First-principles data

With r2SCAN, we obtain for a neutral Rh vacancy in Mg2RhPd (Fm-3m) (Rh-rich) an E_f (unrelaxed) of 0.97 eV and a net magnetic moment change Δμ of 0.0 Bohr magnetons. Calculations on a neutral V vacancy in V3As2 (P4/m) (site 2e at 0 0.5 0, V-rich) with r2SCAN yield an E_f (unrelaxed) of 1.18 eV and a net magnetic moment change Δμ of -2.6 Bohr magnetons. With r2SCAN, we obtain for a neutral O vacancy in monoclinic Pb2O3 (P2_1/c) (site 4e at 0.37 0.13 0.76, O-rich) an E_f (unrelaxed) of 2.46 eV and a net magnetic moment change Δμ of 0.0 Bohr magnetons. Calculations on a neutral Mn vacancy in orthorhombic Mn3Ni5 (Cmmm) (site 2a at 0 0 0, Mn-rich) with r2SCAN yield an E_f (unrelaxed) of 2.36 eV and a net magnetic moment change Δμ of 5.3 Bohr magnetons. With r2SCAN+rVV10, we obtain for a neutral vanadium vacancy in monoclinic VOF3 (P2_1/c) (V-rich) an E_f (unrelaxed) of 18.95 eV and a net magnetic moment change Δμ of 1 Bohr magnetons. Calculations on a neutral Pd vacancy in PdCrO2 delafossite (Pd-rich) with r2SCAN+U yield an E_f (unrelaxed) of 1.75 eV and a net magnetic moment change Δμ of 0.0 Bohr magnetons. With r2SCAN, we obtain for a neutral Hf vacancy in triclinic ordered Hf0.75Zr0.25O2 (P1) (site 1a at 0.53 0.5 0.94, Hf-rich) an E_f (unrelaxed) of 18.75 eV and a net magnetic moment change Δμ of 2 Bohr magnetons. With r2SCAN, we obtain for a neutral V vacancy in TiV3N4 (Pm-3m) (V-rich) an E_f (unrelaxed) of 2.97 eV and a net magnetic moment change Δμ of 0.2 Bohr magnetons. Calculations on a neutral Si vacancy in tetragonal YMnSi (P4/nmm) (Si-rich) with r2SCAN yield an E_f (unrelaxed) of 3.35 eV and a net magnetic moment change Δμ of 0.0 Bohr magnetons. Calculations on a neutral O vacancy in TiGeO4 (Cmmm) (site 4h at 0.2 0 0.5, O-rich) with r2SCAN yield an E_f (unrelaxed) of 5.91 eV. Calculations on a neutral Zr vacancy in trigonal Sc2ZrN3 (P-3m1) (Zr-rich) with r2SCAN yield an E_f (unrelaxed) of 5.71 eV and a net magnetic moment change Δμ of 0.0 Bohr magnetons. With r2SCAN, we obtain for a neutral Ir vacancy in monoclinic Ba4Ir3O10 (P2_1/c) (site 2a at 0 0 0, Ir-rich) an E_f (unrelaxed) of 3.41 eV and a net magnetic moment change Δμ of 5.1 Bohr magnetons. Calculations on a neutral V vacancy in Rh2VSn (I4/mmm) (V-rich) with r2SCAN yield an E_f (unrelaxed) of 1.83 eV. With r2SCAN, we obtain for a neutral Mo vacancy in tetragonal Mo5Si3 (I4/mcm) (site 4b at 0 0.5 0.25, Mo-rich) an E_f (unrelaxed) of 1.98 eV and a net magnetic moment change Δμ of 0.0 Bohr magnetons. With r2SCAN, we obtain for a neutral Al vacancy in orthorhombic Ni5Al3 (Cmmm) (site 2b at 0.5 0 0, Al-rich) an E_f (unrelaxed) of 2.72 eV and a net magnetic moment change Δμ of 0.0 Bohr magnetons. Calculations on a neutral Ta vacancy in monoclinic TaS3 (P21/m) (site 2e at 0.34 0.25 0.04, Ta-rich) with r2SCAN+rVV10 yield an E_f (unrelaxed) of 5.54 eV.